When tetragonal Pd2CuSn in I4/mmm is calculated with r2SCAN, the ρ is 10.67 g/cm^3, the energy relative to the most stable decomposition products is 11 meV atom⁻¹, the E_coh is 4.22 eV per atom and the D(EF) is 0.36 per eV per atom. As measured, Pd2CuSn (cabriite, Pmmm) has a density of 11.1 g/cm³.

When Bi2In2Te3Se2 in R-3m is calculated with r2SCAN+rVV10, the ρ is 6.71 g/cm^3, the energy relative to the most stable decomposition products is 29 meV atom⁻¹ and the E_coh is 3.00 eV per atom.

When K4OBr2 in C2/m is calculated with vdW-DF-cx, the ρ is 2.72 g/cm^3 and the energy relative to the most stable decomposition products is 28 meV atom⁻¹.

When RbLaNb2O7 in Ima2 is calculated with PBEsol, the ρ is 5.27 g/cm^3.

We ran PBE on K4Cr3F12 in P4/mmm and found that its ρ is 3.19 g/cm^3, its energy relative to the most stable decomposition products is 39 meV atom⁻¹, its E_coh is 4.26 eV per atom and its D(EF) is 0.09 per eV per atom.

When tetragonal Ba2CuTcO6 in I4/mmm is calculated with r2SCAN, the ρ is 6.67 g/cm^3, the E_coh is 5.23 eV per atom and the D(EF) is 0.45 per eV per atom.

We ran r2SCAN on tetragonal CeB2C2 in I4/mcm and found that its ρ is 5.55 g/cm^3, its energy relative to the most stable decomposition products is -36 meV atom⁻¹, its E_coh is 6.83 eV per atom and its D(EF) is 0.41 per eV per atom.

We ran r2SCAN on orthorhombic KAgNpS3 in Cmcm and found that its ρ is 5.28 g/cm^3 and its E_coh is 4.28 eV per atom.

We ran r2SCAN+rVV10 on CsMgI3 in P63/mmc and found that its ρ is 4.46 g/cm^3, its energy relative to the most stable decomposition products is -17 meV atom⁻¹ and its E_coh is 2.87 eV per atom.

When rhombohedral BiUO4 in R-3m is calculated with r2SCAN+U, the ρ is 10.36 g/cm^3 and the energy relative to the most stable decomposition products is -14 meV atom⁻¹.

When tetragonal lead chloride iodide in P4/nmm is calculated with r2SCAN+rVV10, the ρ is 6.74 g/cm^3 and the E_coh is 3.05 eV per atom.

When rhombohedral CaMnO2 in R-3m is calculated with r2SCAN+U, the ρ is 4.30 g/cm^3 and the energy relative to the most stable decomposition products is 22 meV atom⁻¹.

We ran r2SCAN on D0a NbNi3 and found that its ρ is 9.28 g/cm^3, its E_coh is 5.38 eV per atom and its D(EF) is 0.631 per eV per atom.

When orthorhombic RbLiZrF6 in Cmcm is calculated with r2SCAN, the ρ is 3.55 g/cm^3, the energy relative to the most stable decomposition products is 69 meV atom⁻¹ and the E_coh is 5.10 eV per atom.

When Lu2Rh3Sn in P63/mmc is calculated with r2SCAN, the ρ is 11.76 g/cm^3, the E_coh is 5.57 eV per atom and the D(EF) is 0.48 per eV per atom.

When rhombohedral Li2UZrSe4 in R-3m is calculated with r2SCAN, the ρ is 6.24 g/cm^3, the energy relative to the most stable decomposition products is 50 meV atom⁻¹, the E_coh is 4.58 eV per atom and the D(EF) is 0.36 per eV per atom.

When rhombohedral ordered Rb0.5Na0.5SnF3 in R-3 is calculated with r2SCAN+rVV10, the ρ is 4.00 g/cm^3, the energy relative to the most stable decomposition products is 177 meV atom⁻¹ and the E_coh is 3.96 eV per atom.

When monoclinic YNiF7 in P2_1 is calculated with r2SCAN, the ρ is 4.09 g/cm^3, the energy relative to the most stable decomposition products is -37 meV atom⁻¹ and the E_coh is 4.56 eV per atom.

When monoclinic ordered W0.5Mo0.5O3 in P2_1/c is calculated with r2SCAN, the ρ is 5.80 g/cm^3, the energy relative to the most stable decomposition products is 4 meV atom⁻¹ and the E_coh is 6.02 eV per atom.

When trigonal ZrTi2S6 in P-31m is calculated with optB86b-vdW, the ρ is 3.49 g/cm^3 and the energy relative to the most stable decomposition products is 17 meV atom⁻¹.

We ran r2SCAN on cubic ScAgSn in F-43m and found that its ρ is 6.611 g/cm^3, its average nearest-neighbor distance is 2.808 Å, its a-axis length is 6.486 Å and its average distance from the Ag site to its 8 nearest neighbors is 2.808 Å.

We ran r2SCAN on Rh3In6Sn in R-3m and found that its ρ is 8.91 g/cm^3, its energy relative to the most stable decomposition products is 20 meV atom⁻¹, its E_coh is 3.80 eV per atom and its D(EF) is 0.38 per eV per atom.

When Cr3NiB6 in Amm2 is calculated with r2SCAN, the ρ is 5.82 g/cm^3, the energy relative to the most stable decomposition products is 23 meV atom⁻¹, the E_coh is 5.55 eV per atom and the D(EF) is 0.38 per eV per atom.

When cubic BaPtSi in P2_13 is calculated with PBE, the ρ is 7.94 g/cm^3, the E_coh is 4.96 eV per atom and the D(EF) is 0.23 per eV per atom.